Calculated properties

According to r2SCAN, Pt2CrAl in P4/mmm has a Vzz at the Cr nucleus of -3.54 ×10²¹ V/m², a Cr quadrupolar asymmetry parameter ηQ of 0.00, a magnitude of CQ(Cr) of 12.8 MHz, a position of the highest-frequency peak in the chromium NQR spectrum of 6.41 MHz, a Vzz at the Al nucleus of 0.12 ×10²¹ V/m² and an Al quadrupolar asymmetry parameter ηQ of 0.00.

According to r2SCAN, Rh6IrAl in P4/mmm, No. 123 has a Vzz at the Al nucleus of -0.22 ×10²¹ V/m², an Al quadrupolar asymmetry parameter ηQ of 0.00, a magnitude of CQ(Al) of 0.784 MHz and a position of the highest-frequency peak in the aluminum NQR spectrum of 0.235 MHz.

According to r2SCAN, YRuB4 in Pbam has a Vzz at the Y nucleus of 3.10 ×10²¹ V/m², an Y quadrupolar asymmetry parameter ηQ of 0.51, a Vzz at the Ru nucleus of 5.27 ×10²¹ V/m², a Ru quadrupolar asymmetry parameter ηQ of 0.46, a magnitude of CQ(Ru) of 58.6 MHz and a position of the highest-frequency peak in the ruthenium NQR spectrum of 16.9 MHz.

According to r2SCAN, CeSn3 in Pm-3m, No. 221 has a Vzz at the Sn nucleus of 18.1 ×10²¹ V/m² and a Sn quadrupolar asymmetry parameter ηQ of 0.14.

According to r2SCAN, ScMgAg in I4mm, No. 107 has a Vzz at the Sc nucleus of -0.58 ×10²¹ V/m², a Sc quadrupolar asymmetry parameter ηQ of 0.00, a magnitude of CQ(Sc) of 3.08 MHz, a position of the highest-frequency peak in the scandium NQR spectrum of 0.660 MHz, a Vzz at the Mg nucleus of -0.29 ×10²¹ V/m² and a Mg quadrupolar asymmetry parameter ηQ of 0.00.

At the r2SCAN+rVV10 level, C15H12Br2O in Cc, No. 9 shows a Vzz at the O nucleus of -17.3 ×10²¹ V/m², an O quadrupolar asymmetry parameter ηQ of 0.22, a magnitude of CQ(O) of 10.7 MHz and a position of the highest-frequency peak in the oxygen NQR spectrum of 3.18 MHz.

According to r2SCAN, Ti2MoZn in P4/mmm, No. 123 has a Vzz at the Ti nucleus of 1.43 ×10²¹ V/m², a Ti quadrupolar asymmetry parameter ηQ of 0.00, a magnitude of CQ(Ti) of 8.52 MHz, a position of the highest-frequency peak in the titanium NQR spectrum of 1.83 MHz, a Vzz at the Mo nucleus of 8.45 ×10²¹ V/m² and a Mo quadrupolar asymmetry parameter ηQ of 0.00.

According to r2SCAN, La2PdSn4 in Amm2, No. 38 has a Vzz at the Pd nucleus of 1.00 ×10²¹ V/m², a Pd quadrupolar asymmetry parameter ηQ of 0.45, a magnitude of CQ(Pd) of 15.9 MHz and a position of the highest-frequency peak in the palladium NQR spectrum of 4.61 MHz.